La2MnCo3As4 in P-4m2 was studied in DFT-r2SCAN, where its cell volume (Z = 1) equals 174.5 Å³. Sr4Ti3O10 in I4/mmm was studied in rigid-ion Morse (force field), where its cell volume (34 atoms) equals 435.9 Å³. Sr2AuAg in P4/mmm was studied in DFT-r2SCAN, where its cell volume V (4 atoms) equals 114.1 Å³. Within r2SCAN+rVV10, FrSnP in P63mc is found to have a unit cell volume (6 atoms) of 204.8 Å³ and a volume per atom of 34.13 Å³. Ca2HfNbSb4 in P2/m was studied in MACE-MPA-0 (machine-learned potential), where its volume of the unit cell (8 atoms) equals 217.5 Å³. Cs2KSb2Cl9 in P-3m1 was studied in r2SCAN+rVV10, where its unit-cell volume (Z = 1) equals 440.7 Å³. Within DFT-PBEsol, Ti2Zn2C in R-3m is found to have a conventional cell volume (hexagonal axes, 15 atoms) of 205.2 Å³. Within DFT-r2SCAN, HfNi2Al5 in I4/mmm is found to have a cell volume (Z = 2) of 228.5 Å³ and a volume per atom of 14.28 Å³. PtAl in P3m1 was studied in OFR2, where its cell volume (Z = 3) equals 90.09 Å³. Within PET-OMat-S (machine-learned potential), BaMgAu2Ga in I-4m2 is found to have a conventional cell volume (Z = 2) of 247.4 Å³. Within rVV10, As2S2Te in R3m is found to have a cell volume V (hexagonal axes) of 355.9 Å³, a number of formula units Z of 3 and a volume per atom of 23.72 Å³. ZrZnSn2 in P4/mmm was studied in r2SCAN+SOC, where its cell volume V (Z = 1) equals 84.32 Å³. YAl3O6 in C2/c was studied in DFT-r2SCAN, where its conventional cell volume (Z = 4) equals 426.5 Å³. Na2Ca3Sb4 in P2_1 was studied in r2SCAN+rVV10, where its conventional cell volume (Z = 2) equals 532.6 Å³. PdZrO3 in P4/mmm was studied in DFT-r2SCAN, where its cell volume V (Z = 2) equals 147.2 Å³. Within MACE-MPA-0 (machine-learned potential), Cu2HgGa2S5 in Cm is found to have a unit-cell volume (20 atoms) of 413.7 Å³.